First-principles data

We ran r²SCAN on ordered Mg₀.₅Zn₀.₅Pd₇ in P4/mmm and found that its reflectance at 450 nm is 63 %, its reflectance at 550 nm is 67 %, its reflectance at 633 nm is 70 % and its reflectance at 650 nm is 70 %.
We ran SevenNet-l3i5 (machine-learned potential) on Bi₂FeRhO₈ in Cmmm and found that its Voigt–Reuss–Hill shear modulus is 57.70 GPa, its Young's modulus (Voigt–Reuss–Hill average) is 152.9 GPa, its isotropic Poisson ratio (VRH) is 0.325, its aggregate compressional wave velocity VP is 5.432 km s⁻¹, its transverse elastic wave velocity in the polycrystal is 2.767 km s⁻¹ and its Debye temperature derived from elastic moduli is 393.2 K.
When V₂AcCs₃O₈ in P3̄m1 is calculated with r²SCAN, the effective mass of holes in the a–b plane is 8.7 m_0 and the hole effective mass along c is 9.1 m_0.
When ZrBa₂Te₂S₂ in I4/mmm (calculated at 600 K) is calculated with r2SCAN+rVV10, the frequency at 50% cumulative lattice thermal conductivity is 54 cm^-1 and the frequency at 90% cumulative lattice thermal conductivity is 185 cm^-1.